Calculated properties

[rev-vdW-DF2] Zr₂NbMoCl₂ (No. 99): cell volume V = 118.1 Å³, number of formula units Z = 1
[DFT-PBE] CaYRh4 (F-43m): cell volume V = 430.3 Å³, number of formula units Z = 4
[DFT-PBEsol] kyanite (Al₂SiO₅): cell volume V (Z = 4) = 296.0 Å³
[DFT (LDA)] BiRuO₃ (No. 160): cell volume V (hexagonal axes) = 181.7 Å³, number of atoms in the cell = 15, volume per atom = 12.11 Å³